| formula | space group | theory | remark | result |
|---|---|---|---|---|
| TlPu₂Cl₆ | P3̄1m | r2SCAN+rVV10 | - | crystal density 5.07 g/cm3 |
| Ca₂Pt₃Si | R3̄m | DFT-r2SCAN | - | crystal density 10.71 g/cm3; average nearest-neighbor distance ⟨d_NN⟩ 2.699 angstrom; cell parameter a 5.573 angstrom; c-axis length 11.99 angstrom; mean distance between the platinum site and the 12 closest atoms 2.906 angstrom |
| TiNb12Sn3 | Pmmm | DFT-r2SCAN | - | crystal density 8.54 g/cm3; E_hull (compound itself excluded from the hull) -5 meV/atom; cohesive energy 5.92 eV/atom; DOS(E_F) 1.10 per eV per atom |
| amorphous (Al₂O₃)₀.₄₀₂(Y₂O₃)₀.₂₃₈(HfO₂)₀.₃₆₁ | - | r2SCAN+rVV10 | a learned potential made the glass | mass per unit volume 5.368 g/cm3; Young's modulus 134.017 GPa; average cation CN 5.455; mean bond length 2.055 angstrom; energy of formation -3.538 eV/atom |
| CaNiScO4 | P21/c | r2SCAN+U | - | crystal density 4.36 g/cm3; E_hull (compound itself excluded from the hull) 51 meV/atom |
| KLiMgSbP | P4/nmm | rev-vdW-DF2 | - | crystal density 3.19 g/cm3; E_hull (compound itself excluded from the hull) 36 meV/atom; DOS(E_F) 0.14 per eV per atom |
| Ga2Si2Se7 | C2/m | DFT-r2SCAN | - | crystal density 4.399 g/cm3; average nearest-neighbor distance ⟨d_NN⟩ 2.323 angstrom; cell parameter a 10.07 angstrom; length of lattice vector b 9.996 angstrom; c-axis length 6.498 angstrom; cell angle beta (conventional cell) 120.2 degrees |
| K₅Na₂LiSi₈ | Pbca | DFT-r2SCAN | - | crystal density 1.71 g/cm3; E_hull (compound itself excluded from the hull) 10 meV/atom; cohesive energy 2.97 eV/atom |
| CaThPd6B | R3m | DFT-r2SCAN | - | crystal density 10.20 g/cm3; cohesive energy 5.06 eV/atom; DOS(E_F) 0.32 per eV per atom |
| Ag2ZnGeSeS3 | Cm | r2SCAN+rVV10 | - | crystal density 5.03 g/cm3; E_hull (compound itself excluded from the hull) 37 meV/atom; cohesive energy 3.42 eV/atom |
| RuPtNi2Ge2 | P4mm | DFT-r2SCAN | - | crystal density 11.64 g/cm3; average nearest-neighbor distance ⟨d_NN⟩ 2.394 angstrom; cell parameter a 3.592 angstrom; c-axis length 6.178 angstrom; mean distance between the ruthenium site and the 13 closest atoms 2.822 angstrom |
| KTm₂Ag₃Se₅ | Cmcm | r2SCAN+rVV10 | - | crystal density 6.73 g/cm3 |